Calculated properties

Dy2Fe2Si2C (C2/m) | r2SCAN meta-GGA | E_above_hull 0.0 meV atom⁻¹ | DOS at EF 0.34 per eV per atom | γ_band 5.53 mJ/(mol K²) | D_calc 7.70 g/cc | total magnetization excluding 4f moments 0.00 μB per formula unit